First-principles data

According to PET-OMAD-S (machine-learned potential), chernovite (yttrium orthoarsenate) has a volume of the conventional unit cell (24 atoms) of 316.8 Å³.

At the r²SCAN+D4 level, (P3N3Br6)(Br2) (Cm, No. 8) shows a volume of the unit cell (Z = 2) of 812.3 Å³.